Co2NiPtB2 (space group Fmm2, orthorhombic) by PET-OMat-S (machine-learned potential) → volume of the unit cell (Z = 4) 232.3 Å³
Mn2ZnHgSb4 (space group P-3m1, trigonal) by DFT-PBEsol (remark: not the ground state) → unit-cell volume (16 atoms) 342.1 Å³
Cu3Pd3In2SnSb (space group Pm) by MACE-MPA-0 (machine-learned potential) → unit-cell volume 185.1 Å³, number of atoms in the cell 10
Heusler MnCo2Sn by PET-OMat-S (machine-learned potential) → conventional cell volume 214.7 Å³, number of atoms in the cell 16
Sb2B4O5F8 (space group P1, triclinic) by r2SCAN+rVV10 → cell volume (Z = 1) 233.9 Å³
Ni2Pt2GeSi3 (space group Pm) by DFT-PBE → unit-cell volume 228.8 Å³, number of atoms in the cell 16
Zn15Hf16OsO48 (space group R3) by DFT-HSE06 → volume of the unit cell (hexagonal axes, 240 atoms) 2784 Å³
hexagonal Ag2O by SevenNet-l3i5 (machine-learned potential) → unit cell volume (Z = 1) 44.60 Å³, volume per atom 14.87 Å³
B20 NiSi (space group P213) by DFT (LDA) → cell volume V (Z = 4) 86.82 Å³
Ti3Mo (space group Immm) by DFT-r2SCAN → conventional cell volume 133.0 Å³, number of atoms in the cell 8
Rb2PrPuO6 (space group Fm-3m, cubic) by DFT-r2SCAN → unit-cell volume 677.6 Å³, number of atoms in the cell 40
Sn2Ge3C (space group P3m1, trigonal) by HISS → unit cell volume 131.1 Å³, number of formula units Z 1, volume per atom 21.85 Å³